First-principles data

1. orthorhombic TiVSi2 (titanium vanadium silicide) (Pmm2, no. 25): MACE-MPA-0 (machine-learned potential) unit cell volume (Z = 4) 218.9 Å³
2. PbS (Amm2): r2SCAN volume of the unit cell 368.9 Å³, number of atoms in the cell 12
3. bixbyite-type Tm2S3: optB86b-vdW unit cell volume 1931 Å³, number of formula units Z 16
4. Li2InGaS4 (I-4): PBEsol unit cell volume 336.6 Å³, number of formula units Z 2, volume per atom 21.04 Å³
5. ScHfSe4 (P2/m): r2SCAN+rVV10 unit-cell volume (Z = 1) 148.1 Å³
6. cubic intermetallic Mo2Co (Fm-3m, no. 225): LDA conventional cell volume 178.9 Å³, number of atoms in the cell 12
7. monoclinic Na3LiC2O6 (Cm, no. 8): r2SCAN (remark: doubtful: the cell isn't fully relaxed) unit-cell volume 267.2 Å³, number of atoms in the cell 24
8. hexagonal intermetallic Cs3Ag3Bi2 (P-6m2, no. 187): PBEsol conventional cell volume (8 atoms) 311.6 Å³
9. Ba2Pd3PtTl2In2 (P-4m2): r2SCAN unit-cell volume 253.4 Å³, number of atoms in the cell 10
10. r-BN (R3m, no. 160): rev-vdW-DF2 unit-cell volume (hexagonal axes, Z = 3) 53.02 Å³
11. rhombohedral GaAlP2 (gallium aluminum phosphide) (R3m, no. 160): r2SCAN unit cell volume (hexagonal axes) 488.5 Å³, number of formula units Z 6
12. monoclinic Ca2BiTaO6 (calcium bismuth tantalum oxide) (C2/m, no. 12): MACE-MPA-0 (machine-learned potential) volume of the conventional unit cell (20 atoms) 287.4 Å³
13. B2 RuSi: PBEsol conventional cell volume (Z = 1) 24.64 Å³
14. Ca4MgZn3Ge4 (Imm2): PBEsol cell volume 510.7 Å³, number of formula units Z 2, volume per atom 21.28 Å³
15. tetragonal intermetallic Fe5ZnGa2 (I4/mmm, no. 139): r2SCAN unit cell volume 199.4 Å³, number of atoms in the cell 16, volume per atom 12.46 Å³
16. B20 FeSi: r2SCAN+rVV10 cell volume (8 atoms) 85.09 Å³
17. GaMg3 (Pm-3m): PBEsol cell volume V (Z = 1) 80.09 Å³
18. hexagonal Nb4As2O (P-6m2, no. 187): MACE-MPA-0 (machine-learned potential) cell volume V (Z = 1) 115.0 Å³
19. Zr2TaN3 (P-3m1): PBE cell volume (6 atoms) 69.81 Å³
20. ScTe (P63/mmc): r2SCAN unit-cell volume 203.2 Å³, number of atoms in the cell 8
21. monoclinic Y6PSe3S2 (C2/m, no. 12): PET-OMat-S (machine-learned potential) volume of the conventional unit cell (Z = 2) 550.1 Å³
22. orthorhombic CsCeCdSe3 (cesium cerium cadmium selenide) (Cmcm, no. 63): r2SCAN+rVV10 unit-cell volume (24 atoms) 788.6 Å³, volume per atom 32.86 Å³
23. Ni4SnSiO8 (F-43m): rigid-ion Morse (force field) cell volume V 589.9 Å³, number of atoms in the cell 56
24. tetragonal intermetallic Ti2PtGa (P4/mmm, no. 123): r2SCAN unit cell volume (Z = 1) 62.12 Å³, volume per atom 15.53 Å³
25. rhombohedral Sb3Al4P4As3 (R3m, no. 160): PBE volume of the conventional unit cell (hexagonal axes) 1029 Å³, number of atoms in the cell 42, volume per atom 24.50 Å³
26. La6Rh5 (Amm2): r2SCAN volume of the conventional unit cell (22 atoms) 568.7 Å³
27. Ta8In (I4/mmm): r2SCAN cell volume (18 atoms) 331.6 Å³
28. monoclinic intermetallic Cs8AgAu3Bi4 (C2/m, no. 12): r2SCAN cell volume 1424 Å³, number of atoms in the cell 32
29. CoPd5Pb4Se4 (P2/m): r2SCAN unit cell volume (14 atoms) 299.7 Å³
30. tetragonal Mn2Sb (manganese antimonide) (P4/nmm, no. 129): PBEsol (remark: not the ground state) cell volume (Z = 2) 93.25 Å³, volume per atom 15.54 Å³
31. orthorhombic Li2SrPH (Cmcm, no. 63): PBEsol unit-cell volume 315.3 Å³, number of formula units Z 4
32. CrSI (Pmmn): r2SCAN+rVV10 unit cell volume (6 atoms) 153.7 Å³